Formula	Space group	Method	Result
Ti2MnPd	P4/mmm	r2SCAN	volume of the unit cell (Z = 1) 56.88 Å³; volume per atom 14.22 Å³
VGaO3	R3c	r2SCAN	unit cell volume (hexagonal axes, 30 atoms) 300.0 Å³; volume per atom 10.00 Å³
cubic double perovskite Pb2ScTaO6	-	r2SCAN	unit-cell volume (Z = 4) 537.6 Å³
V3MoMn4	Pmmm	r2SCAN	unit-cell volume (8 atoms) 109.2 Å³; volume per atom 13.65 Å³
Sc3O	P6_322	PBEsol	unit cell volume (Z = 2) 138.2 Å³
ordered BeSe0.5Te0.5	I-42d	PET-OMAD-S (machine-learned potential)	cell volume (16 atoms) 309.8 Å³
Sr3SnSe	Pm-3m	PBEsol	unit cell volume (Z = 1) 188.5 Å³
Ca2Sb2O5	Pnma	r2SCAN	volume of the unit cell (36 atoms) 589.0 Å³